## HfCo₂SiB [I4mm]
DFT (r2SCAN) results
ε′(633 nm): -2.7
ε2 at 633 nm: 20

## VMo₆ [R-3m], (10-11) slab, 7.5 Å thick film
r2SCAN+rVV10 results
surface energy per unit area: 3.73 J/m²

## HfZr3C2As2 [P3m1]
vdW-DF3-opt1 results
remark: doubtful: it includes the strain energy of another functional's geometry
formation enthalpy: -1.08 eV/atom

## MgMnO4 [Cmcm]
Boltzmann equation in r2SCAN+U results
proportion of κ_lat due to intermode phonon tunnelling at 300 K (Boltzmann transport, r²SCAN+U): 6.00 %
mean phonon Γ/ω at 300 K (r2SCAN+U BTE): 2.10 %

## V₂Co₂Rh [P4/mbm]
DFT (r2SCAN) results
⟨V_Bader⟩(V): 9.2 Å³
⟨V_Bader⟩(Co): 12.5 Å³
⟨V_Bader⟩(Rh): 16.7 Å³

## Lu2ScInN [P4/mmm]
DFT (r2SCAN) results
volume per atom: 19.5 A^3/atom

## La₂O₂(O₂) [C2/m]
DFT (r2SCAN) results
density ρ: 6.10 g/cm^3
ΔE vs. competing phases: -67 meV/atom
cohesive energy of the solid: 6.35 eV/atom

## SrZn₂Ga₃ [P6/mmm]
DFT (r2SCAN) results
imaginary part of the dielectric constant due to interband transitions at 3 eV: 14
imaginary part of the dielectric constant due to interband transitions at 5 eV: 4.0

## Ba2Rh2Ga3 [P21/c]
DFT (r2SCAN) results
volume per atom: 25.8 A^3/atom

## amorphous Co44Fe38Ta11Zr7
DFT (r2SCAN) results
remark: a learned potential made the glass; some cells are partly ordered; this method failed its lab check
phonon contribution to the thermal conductivity at 300 K: 0.70 W m-1 K-1

## Na2Nb2O5Cl2 [I4/mmm]
DFT (r2SCAN) results
electron eff. mass (ab plane): 0.30 mₑ

## KHg2GaSe4 [I-4]
DFT-PBEsol results
highest Gamma-point phonon wavenumber of the calculated cell: 225.4 cm⁻¹